Pnma PdSi(101) on Pnma Ni3B(010); r2SCAN+rVV10; work of separation: 4.07 J/m²; shortest distance across: 2.14 Å; contact potential: -0.0745 eV
Fe(110) on Pb-ended PbTiO3(100) (tetragonal perovskite structure); r2SCAN+rVV10 (remark: this method failed a lab check: a work of adhesion's change between two substrates); work of separation: 1.19 J/m²; work of adhesion (at most twice the metal's surface energy): 1.19 J/m²; contact angle: 125 degrees
hexagonal MoTe₂ (0001) covered by β-Zr₂N₂S (0001); r2SCAN+rVV10; work of separation: 0.542 J/m²; shortest distance across: 3.30 Å; interface dipole: 0.621 eV
RuAl(110) on HfN(110) (rock salt structure); r2SCAN+rVV10; work of separation: 3.65 J/m²; work of adhesion (at most twice the metal's surface energy): 3.65 J/m²; contact angle: 69.4 degrees; spacing: 2.16 Å
Pbcn W2C(010) on Fd-3m Si(110); r2SCAN+rVV10 (remark: this method failed a lab check: work of separation); work of separation: 3.80 J/m²
R-3m Bi2Te3(0001) on Pnnm Bi2O2S(110); r2SCAN+rVV10; work of separation: 0.28 J/m²; shortest distance across: 3.24 Å; interface dipole: 0.04 eV
Pnnm FeSe2(010) on I-42d CuGaSe2(101), fit 2; r2SCAN+rVV10; work of separation: 0.585 J/m²; shortest distance across: 2.32 Å; interface dipole: 0.467 eV
face-centered cubic Pd (111) covered by hexagonal Ti₂AlC (0001); r2SCAN+rVV10; work of separation: 5.65 J/m²; shortest distance across: 2.35 Å; contact potential: -0.57 eV
rhombohedral MoS₂ (0001) covered by D03-ordered Fe₃Al (111); r2SCAN+rVV10 (remark: this method failed a lab check: work of separation); work of separation: 1.40 J/m²
Pm-3m ZrRh3(111) on P63/mmc Zr2InN(0001); r2SCAN+rVV10; work of separation: 5.07 J/m²; shortest distance across: 2.57 Å; contact potential: -0.12 eV
cubic CoGa (110) covered by hexagonal Ru (101̄0); r2SCAN+rVV10; work of separation: 4.15 J/m²; shortest distance across: 2.21 Å; contact potential: -0.172 eV
hexagonal BN (0001) covered by hexagonal Co (0001); r2SCAN+rVV10 (remark: this method failed a lab check: work of separation); work of separation: 1.13 J/m²
P42/mnm RuO2(100) on Fm-3m CdO(100); r2SCAN+rVV10 (remark: this method failed a lab check: work of separation); work of separation: 0.760 J/m²
hexagonal BeO (101̄0) covered by rhombohedral Al₂O₃ (011̄2); r2SCAN+rVV10; work of separation: 1.18 J/m²; shortest distance across: 1.62 Å; interface dipole: 0.00477 eV
Cmcm ZrSi2(021) on R-3m RbTbSe2(10-14); r2SCAN+rVV10 (remark: this method failed a lab check: work of separation); work of separation: 0.51 J/m²
cubic AlSb (111)A covered by trigonal SrMg₂As₂ (0001), coincidence cell 2; r2SCAN+rVV10; work of separation: 1.16 J/m²; shortest distance across: 2.65 Å; interface dipole: -1.04 eV
R-3c InF3(01-12) on Pbcn MgNb2O6(100); r2SCAN+rVV10; work of separation: 1.20 J/m²; shortest distance across: 1.92 Å; interface dipole: 0.70 eV
Pbcm PbO(100) on F-43m CdSe(110); r2SCAN+rVV10; work of separation: 0.24 J/m²; shortest distance across: 3.65 Å; interface dipole: -0.26 eV
B35 CoSn (101̄0) covered by orthorhombic V₃B₄ (112); r2SCAN+rVV10; work of separation: 3.10 J/m²; shortest distance across: 1.85 Å; contact potential: 0.44 eV
P4/nmm AgLaOS(001) on I41/a BaMoO4(001); r2SCAN+rVV10; work of separation: 0.73 J/m²; shortest distance across: 2.32 Å; interface dipole: 0.19 eV
Fm-3m Au(100) on I-42d MgSiAs2(100), fit 4; r2SCAN+rVV10 (remark: this method failed a lab check: work of separation); work of separation: 1.65 J/m²
rhombohedral Fe₂O₃ (101̄1) covered by tetragonal Ir₃Si (101); r2SCAN+rVV10 (remark: this method failed a lab check: work of separation); work of separation: 2.40 J/m²
Ia-3 Gd2O3(110) on Ia-3 Y2O3(110); r2SCAN+rVV10; work of separation: 3.05 J/m²; shortest distance across: 2.25 Å; interface dipole: -0.244 eV
I4/mmm Ba2PbO4(001) on R-3m GeSb2Te4(0001); r2SCAN+rVV10; work of separation: 0.37 J/m²; shortest distance across: 2.14 Å; interface dipole: -1.44 eV